{"compound": "AlCaGeN3", "space_group": "P2_1, #4", "method": "HSE06", "computed band gap [eV]": 4.7}
{"compound": "AlInHg2Cl4", "space_group": "Cm, #8", "method": "r2SCAN+rVV10", "energy above hull [meV/atom]": 59, "cohesive energy [eV/atom]": 2.79, "density [g/cm³]": 4.86, "formation energy with spin-orbit coupling [eV/atom]": -1.133}
{"compound": "C12H18Cd2Cl4N6Se2", "space_group": "P-1, #2", "method": "HSE06+D3(BJ)", "lowest optical phonon at the zone centre (negative if imaginary) [cm⁻¹]": 39.89}
{"compound": "C10H4O4Pb(100) surface", "space_group": "P-1, #2", "system": "PbO (out of PbCO3) termination above half a layer of H, C, O, CO2 (out of PbCO3) and 2 C, from the bulk band edges", "method": "HSE06", "surface electron affinity [eV]": 2.5}
{"compound": "Zn2PdTi5", "space_group": "I4/mmm, #139", "method": "r²SCAN", "net moment [μB per atom]": 0.0}
{"compound": "pyrochlore Y2Ti2O7", "space_group": "Fd-3m", "method": "HSE06", "computed least direct gap [eV]": 4.51, "computed band gap with spin-orbit coupling [eV]": 4.50}
{"compound": "Cd2MgS3", "space_group": "P3m1, #156", "method": "PBEsol", "lowest optical phonon at the zone centre (negative if imaginary) [cm⁻¹]": 27.69, "mean electronic relative permittivity": 5.443, "long-wavelength refractive index (mean over directions)": 2.333}
{"compound": "CrSmCaO4", "space_group": "Cmc2_1, #36", "method": "PBE+U", "volume [Å³ per atom]": 13}
{"compound": "Nb2Mg2CuO8", "space_group": "C2/c, #15", "method": "HSE06", "sizes of the largest moments within atomic spheres (Cu) [μB]": 0.78}
{"compound": "Al6BAs7", "space_group": "R3m, #160", "method": "HSE06", "computed smallest direct gap [eV]": 1.087}
{"compound": "coesite (silica)", "system": "C_O center, 8f lattice site located at 0.23, 0.35, 0.67", "method": "r2SCAN with HSE06 band edges", "remark": "further charges may be stable", "transition level below conduction band (+2/+1) [eV]": 7.05, "transition level above valence band (+1/0) [eV]": 2.30, "transition level below conduction band (+1/0) [eV]": 5.41, "transition level above valence band (0/-2) [eV]": 5.04, "transition level below conduction band (0/-2) [eV]": 2.66}
{"compound": "K2Zn2Si8O19", "space_group": "C2", "method": "r²SCAN", "electrons per atom (filled shells, O 2p)": 5.2, "band centre from the valence band top (filled shells, O 2p) [eV]": -3.06}
{"compound": "Fe3Ge", "space_group": "Fm-3m, #225", "system": "+2% (110) biaxial strain", "method": "HLE17", "computed band gap [eV]": 0.0}
{"compound": "AuO(11-1) surface", "space_group": "C2/c, #15", "system": "O termination above Au", "method": "r²SCAN", "work function [eV]": 6.6}
{"compound": "SnHgAg2S2Se2", "space_group": "Cm, #8", "method": "PBEsol", "volume [Å³ per atom]": 26}
{"compound": "monoclinic gallium oxide", "system": "Cl_O–Ca_Ga complex", "method": "PBE0", "binding energy (positive if they attract) (Ca_Ga(+1) + Cl_O(+1) → Ca_Ga–Cl_O(+2)) [eV]": 0.08, "binding energy (positive if they attract) (Ca_Ga(0) + Cl_O(+1) → Ca_Ga–Cl_O(+1)) [eV]": 0.20, "binding energy (positive if they attract) (Ca_Ga(-1) + Cl_O(+1) → Ca_Ga–Cl_O(0)) [eV]": 0.49}
{"compound": "Hf6C5O", "space_group": "C2/m, #12", "method": "r²SCAN", "elastic constant (C11) [GPa]": 489, "elastic constant (C12) [GPa]": 112, "elastic constant (C13) [GPa]": 119, "elastic constant (C22) [GPa]": 499, "elastic constant (C23) [GPa]": 119, "elastic constant (C33) [GPa]": 490}
{"compound": "hexagonal yttrium oxysulfide", "system": "Vac_O center", "method": "r2SCAN with HSE06 band edges", "emission width at 300 K (electron capture at charge +2) [eV]": 0.52}
{"compound": "SnO2(101) (rutile structure) covered by Cu3Au(111)", "method": "r2SCAN+rVV10 with HSE06 band edges", "electron barrier [eV]": 0.06}
{"compound": "Fe2SrBa2O6", "space_group": "I4/mmm, #139", "system": "at T = 600 K", "method": "r2SCAN+U", "lattice thermal conductivity [W/(m K)]": 2.8, "isotopically pure lattice thermal conductivity [W/(m K)]": 2.8, "lattice thermal conductivity in 100 nm grains [W/(m K)]": 2.3, "lattice thermal diffusivity [mm²/s]": 1.1, "isochoric heat capacity [MJ/(m³ K)]": 2.66, "heat capacity weighted anharmonic linewidth percent of frequency": 5.8}
{"compound": "Ga3InO6", "space_group": "P-1, #2", "system": "Sn_In center", "method": "HSE06", "remark": "further charges may be stable", "transition level above valence band (+1/0) [eV]": 3.73, "transition level below conduction band (+1/0) [eV]": 0.03}
{"compound": "HfNb6Sn6", "space_group": "P6/mmm", "method": "r²SCAN", "field gradient Vzz (Hf) [×10²¹ V/m²]": -11.0, "field gradient's asymmetry (Hf)": 0.00, "quadrupole coupling size (Hf) [MHz]": 898, "highest NQR line (Hf) [MHz]": 192, "field gradient Vzz (Nb) [×10²¹ V/m²]": -12.5, "field gradient's asymmetry (Nb)": 0.80}
{"compound": "hexagonal yttrium manganite", "space_group": "P6_3cm, #185", "method": "HSE06", "electronic permittivity": 4.49, "refractive index": 2.12, "birefringence": 0.088, "reflectance below the gap": 0.129, "electronic polarisability [Å³ per formula unit]": 7.99, "experimental value": "refractive index = 4 (hexagonal, far infrared, 15 to 50 cm-1, far-infrared transmission)"}
{"compound": "C22H42Si2", "space_group": "P-1, #2", "method": "r2SCAN+rVV10", "bulk over shear modulus": 1.95, "longitudinal sound speed [km/s]": 4.03, "transverse sound speed [km/s]": 2.22, "mean sound speed [km/s]": 2.48, "Debye temperature [K]": 363, "minimum lattice thermal conductivity [W/(m K)]": 1.1}